HSE06 gives substitutional rhenium on the silicon site (Re_Si) in La2Si2O7 glass (remark: this method missed its lab check; a learned potential made the glass) a standard deviation over sites of the vertical level above valence band (charge 0 to -1) of 0.45 eV and a standard deviation over sites of the vertical level above valence band (charge -1 to 0) of 0.55 eV.
LDA predicts that substitutional cadmium on the lithium site (Cd_Li) in antifluorite Li2S [Fm-3m] (substitution level 1/32) has a calculated widest gap near the Fermi level of 2.654 eV and a calculated gap between filled and empty levels of 0.078 eV.
r2SCAN+SOC gives a neutral Si vacancy in Cu3SiTe4 [I-42m] (32-atom cell) a density of states within about 0.4 eV of the Fermi level of 0.520 states/eV per atom.
r2SCAN gives B19 VPt (011) a work function of 4.63 eV.
r2SCAN gives CuAlGeS4 [I-4] a mean Bader basin volume (Cu) of 13.9 Å³, a mean Bader basin volume (Al) of 5.3 Å³, a mean Bader basin volume (Ge) of 12.9 Å³ and a mean Bader basin volume (S) of 27.7 Å³.
r2SCAN predicts that BaRhGa4 [Pmma] has a resistivity times mean free path along worst axis of 25.7 ×10⁻¹⁶ Ω m².
r2SCAN predicts that Cu as an interstitial at the interface of NiSi(101) on Si(111) (1.95×10¹⁴ per cm²) (remark: another sort of site lies lower; a lone dopant may differ; an idealized interface; this method failed its lab check) has an electron barrier of 0.49 eV and a hole barrier of 0.29 eV.
r2SCAN predicts that ullmannite-type IrSbSe [P2_13] has an energy of formation of -0.55 eV/atom.
r2SCAN predicts that La6Rh3Cu [P2_1/m] has a states at the Fermi level of 0.61 per eV per atom.
r2SCAN with HSE06 band edges predicts that substitutional cobalt on the zirconium site (Co_Zr) in monoclinic ZrO2 [P2_1/c] has a zero phonon line (electron capture at charge -1) of 2.80 eV, a relaxation energy (electron capture at charge -1) of 0.83 eV, a mean phonon energy (electron capture at charge -1) of 69 meV, a lower bound on the Huang Rhys factor (electron capture at charge -1) of 12.0, a classical barrier to nonradiative capture (electron capture at charge -1) of 1.17 eV and an emission peak if radiative (electron capture at charge -1) of 1.97 eV.
ab initio molecular dynamics (r2SCAN, at a learned potential's melting point) predicts that Zr4MoZn3 [P4/mmm] has a volume of the crystal at the calculated melting point, by ab initio dynamics of 19.49 Å³ per atom.
HSE06 predicts that Ba2US6 [P4_2/nmc] has a calculated band gap of 1.86 eV.
HSE06 predicts that C on P's site in BeSiP2 [I-42d] has a transition level above valence band (0/-1) of 0.09 eV and a transition level below conduction band (0/-1) of 1.78 eV.
PBEsol+DMFT at 600 K with U = 3.1 eV gives Sr2NbO4 [I4/mmm] (u: 3.1, double counting: following, bands: pbesol, kelvin: 600) a magnetic ions' share of the states at the poorer edge of the gap by DMFT, taken as 0 if there is no gap or a wide band sets it of 0.00 %.
r2SCAN+rVV10 gives BaSr2As4 [Fdd2] a vibrational free energy (50 K) of 21 meV/atom, a vibrational free energy (100 K) of 15 meV/atom, a vibrational free energy (200 K) of -10 meV/atom, a vibrational free energy (298 K) of -48 meV/atom, a vibrational free energy (600 K) of -207 meV/atom and a vibrational free energy (1000 K) of -477 meV/atom.
r2SCAN predicts that BaCuMg2Se4 [Cmcm] has an interband ε2 (3 eV) of 0.44 and an interband ε2 (5 eV) of 8.9.